DFT results

Crystal; Space group; Functional; Intensity reflection coefficient at 450 nm [%]; Intensity reflection coefficient at 550 nm [%]; Intensity reflection coefficient at 633 nm [%]; Intensity reflection coefficient at 650 nm [%]
CaNiAs2; P4/nmm; r2SCAN; 47; 55; 64; 66
RhIr; I41/amd, no. 141; r2SCAN; 77; 79; 78; 78
MnN; F-43m; r2SCAN; 38; 49; 55; 56
ZrTiCu2; P4/mmm, no. 123; r2SCAN; 43; 51; 54; 54
CuPdSe3; P21/m, no. 11; r2SCAN; 54; 60; 59; 59
kuramite Cu3SnS4; -; r2SCAN; 21; 22; 23; 23
SrZnSn; P63/mmc, no. 194; r2SCAN; 38; 54; 58; 58
MoPdPt14; P4/mmm, no. 123; r2SCAN; 74; 75; 78; 78
BaMgPdAl; R3m, no. 160; r2SCAN; 27; 60; 67; 67
Sr2MgAg4Ge3; P-4m2, no. 115; r2SCAN; 40; 54; 59; 60
Ba2Pd3PtSb4; P-4m2; r2SCAN; 33; 38; 50; 51
Y3MgAgAu2Ga2; Amm2, no. 38; r2SCAN; 56; 54; 59; 60
HfTa2Nb; Immm, no. 71; r2SCAN; 43; 45; 65; 68
Ca3Rh2In3; P-62m; r2SCAN; 59; 54; 56; 58
YMg2As2; P-3m1; r2SCAN; 36; 24; 20; 19
La5PtAg2; Pbam, no. 55; r2SCAN; 48; 61; 63; 64
YAl3Ge3; R-3, no. 148; r2SCAN; 52; 46; 44; 45
LaIrGa5; P4/mmm, no. 123; r2SCAN; 54; 51; 59; 60
TaNbMn; I4mm, no. 107; r2SCAN; 63; 62; 61; 61
PdPtCuSb; F-43m; r2SCAN; 48; 49; 40; 38
Sc2MgIr5B2; P4/mbm, no. 127; r2SCAN; 49; 52; 52; 52
Mg2AuGe; P4/mmm, no. 123; r2SCAN; 74; 87; 91; 91
TiPdCuSn; F-43m; r2SCAN; 50; 37; 44; 45
LaHfRh; P4/nmm, no. 129; r2SCAN; 51; 46; 52; 52